Mg2In2Br5Cl [I4/mmm] by PBEsol (remark: doubtful: the cell and its end members may not have kept one structure) → E_mix (ref. MgInCl3 and MgInBr3, both Pm-3m) 0.160 meV atom⁻¹